Computed values

We ran r²SCAN and r²SCAN+rVV10 on PNF₂ (Cmc2₁) (remark: signs depend on the cell's orientation) and found that its electronic EO coefficient r23^el is 0.59 pm/V, its electronic EO coefficient r33^el is -1.19 pm/V, its electronic EO coefficient r42^el is 0.48 pm/V, its electronic EO coefficient r13^el is 0.22 pm/V and its electronic EO coefficient r51^el is 0.17 pm/V.